Computed values

compound	symmetry	system	functional	result
CaLaNiFeO6	Pc, No. 7	-	r²SCAN+U	C11 277 GPa; C12 117 GPa; C13 128 GPa; C22 251 GPa; C23 100 GPa; C33 273 GPa
Co2HfGa	P4/mmm	-3% biaxial strain in the (001) plane	r2SCAN	εzz (z normal to the (001) plane) 3.311 %